Computed values

We ran DFT (r2SCAN) on half-Heusler NbCoSb (F-43m) and found that its absorption of a small sphere in water (400 to 700 nm) is 7.4 μm²/μm³ and its absorption of a small sphere in water (700 to 1350 nm) is 2.4 μm²/μm³. We ran DFT (r2SCAN) on Ba2Pd2Sn (C2/c) and found that its absorption of a small sphere in water (400 to 700 nm) is 24 μm²/μm³ and its absorption of a small sphere in water (700 to 1350 nm) is 6.2 μm²/μm³. When Ca12MgCu6 (Im-3) is calculated with DFT (r2SCAN), the absorption of a small sphere in water (400 to 700 nm) is 51 μm²/μm³ and the absorption of a small sphere in water (700 to 1350 nm) is 5.7 μm²/μm³. We ran DFT (r2SCAN) on Pd7ZnSb2 (I4/mmm) and found that its absorption of a small sphere in water (400 to 700 nm) is 18 μm²/μm³ and its absorption of a small sphere in water (700 to 1350 nm) is 5.0 μm²/μm³. We ran DFT (r2SCAN) on AlZr3 (Pmmn, #59) and found that its absorption of a small sphere in water (400 to 700 nm) is 13 μm²/μm³ and its absorption of a small sphere in water (700 to 1350 nm) is 4.3 μm²/μm³. We ran DFT (r2SCAN) on La2YAlC (P4/mmm) and found that its absorption of a small sphere in water (400 to 700 nm) is 18 μm²/μm³ and its absorption of a small sphere in water (700 to 1350 nm) is 5.3 μm²/μm³. When Nb2MoRh (P4/mmm) is calculated with DFT (r2SCAN), the absorption of a small sphere in water (400 to 700 nm) is 9.3 μm²/μm³ and the absorption of a small sphere in water (700 to 1350 nm) is 2.9 μm²/μm³. We ran DFT (r2SCAN) on AgPd6W (P4/mmm, #123) and found that its absorption of a small sphere in water (400 to 700 nm) is 9.2 μm²/μm³ and its absorption of a small sphere in water (700 to 1350 nm) is 2.4 μm²/μm³. When Co3MnY2 (P6_3/mmc, #194) is calculated with DFT (r2SCAN), the absorption of a small sphere in water (400 to 700 nm) is 16 μm²/μm³ and the absorption of a small sphere in water (700 to 1350 nm) is 4.3 μm²/μm³. When CuOPTh (P4/nmm, #129) is calculated with DFT (r2SCAN), the absorption of a small sphere in water (400 to 700 nm) is 7.8 μm²/μm³ and the absorption of a small sphere in water (700 to 1350 nm) is 1.4 μm²/μm³. We ran DFT (r2SCAN) on CuLa2NRu (P4/mmm, #123) and found that its absorption of a small sphere in water (400 to 700 nm) is 22 μm²/μm³ and its absorption of a small sphere in water (700 to 1350 nm) is 5.2 μm²/μm³. When Au10BiCa (Pmmm, #47) is calculated with DFT (r2SCAN), the absorption of a small sphere in water (400 to 700 nm) is 23 μm²/μm³ and the absorption of a small sphere in water (700 to 1350 nm) is 4.2 μm²/μm³. We ran DFT (r2SCAN) on Hf4NbTi3 (Pmm2, #25) and found that its absorption of a small sphere in water (400 to 700 nm) is 13 μm²/μm³ and its absorption of a small sphere in water (700 to 1350 nm) is 3.6 μm²/μm³. When GaPd4Sr2Zn3 (P-4m2, #115) is calculated with DFT (r2SCAN), the absorption of a small sphere in water (400 to 700 nm) is 29 μm²/μm³ and the absorption of a small sphere in water (700 to 1350 nm) is 4.4 μm²/μm³. We ran DFT (r2SCAN) on Pd5AgSi (P4/mmm) and found that its absorption of a small sphere in water (400 to 700 nm) is 19 μm²/μm³ and its absorption of a small sphere in water (700 to 1350 nm) is 5.3 μm²/μm³. We ran DFT (r2SCAN) on Cu3Pd4Sb2 (C2/m, #12) and found that its absorption of a small sphere in water (400 to 700 nm) is 22 μm²/μm³ and its absorption of a small sphere in water (700 to 1350 nm) is 5.4 μm²/μm³.